[r2SCAN meta-GGA] triclinic Sc₂Zr₅GeSe₁₄ in P1̄: volume of the conventional unit cell = 583.9 Å³, number of formula units Z = 1
[MS2] trigonal Zr₆C in P3̄1m: volume of the conventional unit cell = 146.7 Å³, number of atoms in the cell = 7
[r2SCAN meta-GGA] monoclinic Cs₂MnRhH₆ in C2/m: volume of the conventional unit cell = 358.8 Å³, number of formula units Z = 2
[r2SCAN meta-GGA] Y2AgAu3Zn4 in P-4m2: volume of the conventional unit cell = 192.3 Å³, number of formula units Z = 1
[HSE06 hybrid DFT] cubic RuCd₆ in Fm3̄m: volume of the conventional unit cell (Z = 4) = 583.3 Å³
[DFT (PBEsol)] trigonal NaSrInF₆ in P312: volume of the conventional unit cell = 143.3 Å³, number of atoms in the cell = 9, volume per atom = 15.92 Å³
[HSE06+D3(BJ)] monoclinic tellurium(IV) oxide (TeO₂) in C2/c: volume of the conventional unit cell = 180.8 Å³, number of formula units Z = 4
[r²SCAN+rVV10] AlB2-type BaGa2 in P6/mmm: volume of the conventional unit cell = 85.11 Å³, number of atoms in the cell = 3, volume per atom = 28.37 Å³
[r²SCAN+rVV10] orthorhombic ZrRhP in Pnma: volume of the conventional unit cell = 182.0 Å³, number of formula units Z = 4
[optPBE-vdW] tetragonal Ru₂NiAl₃ in P4/mmm: volume of the conventional unit cell (Z = 1) = 79.31 Å³
[r2SCAN meta-GGA] tetragonal CaPd₂Ge₂ in P4/nmm: volume of the conventional unit cell (Z = 2) = 187.7 Å³
[DFT (PBEsol)] hexagonal NaCaP in P6̄2m: volume of the conventional unit cell = 200.0 Å³, number of atoms in the cell = 9
[DFT (PBEsol)] tetragonal W₄Ag in I4/mmm: volume of the conventional unit cell = 159.9 Å³, number of formula units Z = 2
[PET-MAD-S 1.6 (machine-learned potential)] Ba2HfZrO6 in P4/mmm: volume of the conventional unit cell = 147.0 Å³, number of atoms in the cell = 10, volume per atom = 14.70 Å³
[r2SCAN meta-GGA] PbSb2O6-type strontium metaantimonate in P3̄1m: volume of the conventional unit cell = 130.9 Å³, number of formula units Z = 1
[r²SCAN+U] tetragonal K₄AlCr₂F₁₂ in P4₂/mmc: volume of the conventional unit cell = 529.3 Å³, number of atoms in the cell = 38
[DFT (PBEsol)] orthorhombic HfNbW₂O₈ in Pmmm: volume of the conventional unit cell = 139.0 Å³, number of atoms in the cell = 12
[DFT (PBEsol)] SrNiGa3 in I4mm: volume of the conventional unit cell (Z = 2) = 187.6 Å³
[r2SCAN meta-GGA] tetragonal BaCu₂Ge₂ in I4/mmm: volume of the conventional unit cell (10 atoms) = 200.8 Å³, volume per atom = 20.08 Å³
[r2SCAN meta-GGA] monoclinic NaCuCdSe₂ in P2/c: volume of the conventional unit cell = 239.9 Å³, number of formula units Z = 2, volume per atom = 23.99 Å³
[PET-OMAD-S (machine-learned potential)] orthorhombic TiIrSi₂ in Pmc2₁: volume of the conventional unit cell (Z = 2) = 111.2 Å³
[SevenNet-l3i5 (machine-learned potential)] cubic ScGe₂TaO₆ in Fm3̄m: volume of the conventional unit cell = 517.9 Å³, number of formula units Z = 4
[r²SCAN+rVV10] monoclinic Cs₂Rb₃KH₆ in C2/m: volume of the conventional unit cell = 654.2 Å³, number of formula units Z = 2
[SG4] monoclinic Hf₄Te₃Se in C2: volume of the conventional unit cell = 347.6 Å³, number of formula units Z = 2